Calculated properties

HSE06 predicts that melt-quenched amorphous Si–Sr–Ti–O (26.7 at.% Si, 6.8 at.% Sr, 2.1 at.% Ti and 64.4 at.% O) (remark: a learned potential made the glass) has a computed gap with tail states of 4.613 eV.
HSE06 gives amorphous Si72Al28 oxynitride with 13% N (remark: a learned potential made the glass) a computed gap with tail states of 5.137 eV.